Calculated properties

r2SCAN gives VZrCN (R3m, no. 160) a cell volume (hexagonal axes) of 127.8 Å³ and a number of atoms in the cell of 12.